* Ag2SnTe3 [Cmc21]: r2SCAN + spin-orbit coupling (remark: The undoped crystal's own electrons and holes change the coefficient by 10 μV/K or more up to 10¹⁸ per cm³ at 300 K, up to 10¹⁹ at 600 K and up to 10²⁰ at 900 K, and the second set's often at heavier doping and lower temperature too. Those values, of which some even have their sign reversed, hang on the gap, and on giving electrons and holes the same relaxation time. r2SCAN usually makes a gap too narrow. HSE06 gives these bands a gap of 0.38 eV) Seebeck coefficient Sa of the undoped material at 300 K -179 uV/K, Seebeck coefficient Sa of the undoped material at 600 K -168 uV/K, Seebeck coefficient Sa of the undoped material at 900 K -152 uV/K, b-axis Seebeck coefficient αb (undoped, T = 300 K) -120 uV/K, b-axis Seebeck coefficient αb (undoped, T = 600 K) -74 uV/K, b-axis Seebeck coefficient αb (undoped, T = 900 K) -17 uV/K
* Sn2Ag5 [No. 15]: r2SCAN meta-GGA shortest Ag–Ag bond length 2.90 angstrom, nearest-neighbour bond length d(Ag–Sn) 2.90 angstrom
* In3MgSr [No. 119]: r2SCAN meta-GGA theoretical energy band gap 0.00 eV
* CoP2O7 [No. 5]: r2SCAN+rVV10 theoretical width of the largest electronic gap close to EF 0.245 eV, theoretical gap between the highest occupied and lowest unoccupied levels 0.245 eV
* IrGe [No. 62], Ir 4f core electrons, reference: iridium, in space group 225: r2SCAN meta-GGA XPS binding energy referenced to EF 59.85 eV, core-level binding energy shift -0.95 eV, initial-state component of the XPS chemical shift -1.20 eV, final-state contribution to the core-level shift 0.25 eV
* Cd2HgSnTe4 [P1]: HSE06 hybrid DFT formation energy per atom -0.36 eV atom⁻¹
* In2Zn2S5 [No. 186]: r2SCAN+rVV10 and r2SCAN 11 component of the elastic stiffness tensor in Voigt notation 109 GPa, 12 component of the elastic stiffness tensor in Voigt notation 48.8 GPa, 13 component of the elastic stiffness tensor in Voigt notation 40.2 GPa, 33 component of the elastic stiffness tensor in Voigt notation 94.9 GPa, 44 component of the elastic stiffness tensor in Voigt notation 16.8 GPa
* CrMoZr [No. 74]: r2SCAN meta-GGA magnitude of e²qQ/h at the Mo site 3.27 MHz, highest pure quadrupole resonance frequency of molybdenum 0.924 MHz, EFG tensor eigenvalue Vzz for Cr 1.93 ×10²¹ V/m², (Vxx − Vyy)/Vzz at the Cr site 0.71, magnitude of e²qQ/h at the Cr site 7.00 MHz, highest pure quadrupole resonance frequency of chromium 3.79 MHz
* TiHf2Sr3O9 [No. 164], n-type carriers: HSE06 + spin-orbit coupling maximum S²σ/τ at 300 K for abs(S) ≥ 100 μV/K 17 ×10¹⁰ W/(m K² s)
* Be2MoTa2 [No. 127], (101)-oriented surface: r2SCAN meta-GGA surface energy 3.40 J/m²
* RhCaN [No. 123], (110)-oriented surface, 12.6 Å slab: N12 (remark: doubtful) vacuum work function 3.18 eV
* SnMn2Cs3Br9 [No. 164]: r2SCAN+U+rVV10 mh (∥ ab) 0.81 m_0, c-axis hole mass mh,c 8.3 m_0
* InAlAs2 (110) covered by PtGa2: r2SCAN with HSE06 band edges (remark: this method failed a lab check: a barrier's change between two contacts on one III–V crystal; this method failed a lab check: a barrier's change between two nitrides or other such compounds on Si or Ge) n-type barrier height 0.59 eV, p-type barrier height 0.77 eV
* Ra2NiNpO6 [Fm-3m]: r2SCAN+U theoretical energy band gap 2.35 eV
* La2MgPd3Ga4 [P-4m2]: r2SCAN meta-GGA real dielectric function ε1(633 nm) -7.3, imaginary permittivity ε″ at 633 nm 13
* HfWO5 [P-1]: r2SCAN meta-GGA cell volume per atom 13.0 A^3/atom
* PbCdSSe [No. 160]: PET-OMAD-S (machine-learned potential) cell volume per atom 23.8 A^3/atom
* BP0.25N0.75 [No. 11], chemically disordered alloy: HSE06 hybrid DFT (remark: The cell didn't keep the structure that is given, since its atoms moved up to 1.9 Å from their sites and it was strained by 19%, so its values are those of a distorted form) theoretical band gap with SOC 3.56 eV
* Zn2AgMn [No. 123]: r2SCAN meta-GGA (remark: metallic, and in good metals electrons carry most of the heat) B/G 2.62, compressional wave velocity 4.32 km/s, shear wave velocity 2.17 km/s, mean sound velocity vm 2.44 km/s, Debye temperature (ΘD) 294 K, κ_min 0.79 W/(m·K)
* YLuAl2O6 [P-3m1], +1% uniaxial strain along [1-100]: TASK hole eff. mass (directional harmonic avg.) 1.283 m_0
* AlYTeO6 [No. 163], oxygen vacancy, at the defect's most favorable μ limit: r2SCAN with HSE06 band edges (remark: further charges may be stable) defect formation energy at the valence band maximum (q = +2) -2.54 eV, defect formation energy at the valence band maximum (q = +1) -0.34 eV, defect formation energy at the valence band maximum (q = 0) 2.09 eV
* AlLa2Ge3 [No. 25]: r2SCAN meta-GGA interband ε2 at 0.5 eV 63, interband ε2 at 0.75 eV 70, interband ε2 at 1 eV 56, interband ε2 at 1.25 eV 34, interband ε2 at 1.5 eV 27, interband ε2 at 2 eV 14
* TaW2Mo [P1], (01-1) surface: r2SCAN meta-GGA surface energy 3.26 J/m²
* InCu2Y [No. 194]: r2SCAN meta-GGA 11 component of the elastic stiffness tensor in Voigt notation 161 GPa, 12 component of the elastic stiffness tensor in Voigt notation 66.9 GPa, 13 component of the elastic stiffness tensor in Voigt notation 59.3 GPa, 33 component of the elastic stiffness tensor in Voigt notation 137 GPa, 44 component of the elastic stiffness tensor in Voigt notation 36.4 GPa
* Bi2Ca2Sr2O [No. 139]: r2SCAN+rVV10 shifted to the HSE06 gap refractive index for 589 nm light polarised normal to the c axis 3.43, index of refraction for c-polarized light (589 nm) 3.34
* GeTe2 [I-42d], (001) surface, ending in half a plane of Ge over 2 Te, from the bulk band edges: r2SCAN+rVV10 valence band maximum below the vacuum level 5.27 eV
* HfMn2Sr3O9 [No. 164]: r2SCAN+U electron DOS effective mass 5.3 m_0, conduction band effective density of states Nc at 300 K 3.1e+20 cm^-3, energy offset of the next same-spin conduction band 0.00 eV, mh 2.1 m_0, hole DOS mass mdh 3.5 m_0, effective density of states at the valence band edge at 300 K 1.6e+20 cm^-3
* SrAg2Si2 [P4/nmm]: r2SCAN meta-GGA width of the hyperbolic region 0.00 eV, avg. Im ε_inter for λ from 800 to 2500 nm 26
* Na2PbCeBr8 [P2/m]: r2SCAN+rVV10 mean atoms-in-molecules (AIM) basin volume for Na 9.7 Å³, mean atoms-in-molecules (AIM) basin volume for Pb 25.4 Å³, mean atoms-in-molecules (AIM) basin volume for Ce 18.9 Å³, mean atoms-in-molecules (AIM) basin volume for Br 41.3 Å³
* VZr2B6 [No. 191]: r2SCAN meta-GGA cell volume per atom 9.6 A^3/atom
* Pt4RhPdTa6 [No. 139]: PET-MAD-S 1.6 (machine-learned potential) formation energy per atom -0.56 eV atom⁻¹
* NbHfB2 [Amm2], on the lattice of NbWB2: r2SCAN meta-GGA mean nearest-neighbor separation 2.109 angstrom, mean bond length between the Hf site and its 7 nearest neighbours 2.409 angstrom